{"formula": "GaVO4", "sg": "Cmcm, #63", "xc": "r2SCAN+U", "density [g/cm³]": 4.46, "energy above competing phases [meV/atom]": -14}
{"formula": "melt-quenched amorphous 50Nb2O5–43.8GeO2–6.2Ta2O5 (mol%)", "xc": "r2SCAN+rVV10", "remark": "a learned potential made the glass", "density [g/cm³]": 4.055, "Young's modulus [GPa]": 53.916, "mean coordination of the cations": 5.082, "mean bond length [Å]": 1.900, "formation energy [eV/atom]": -2.557}
{"formula": "CrPSe3", "sg": "P2_1/m, #11", "xc": "r2SCAN+rVV10", "density [g/cm³]": 4.75}
{"formula": "Hf2Sn4Ta2O13", "sg": "P1", "xc": "DFT-r2SCAN", "density [g/cm³]": 7.56, "cohesive energy [eV/atom]": 6.36}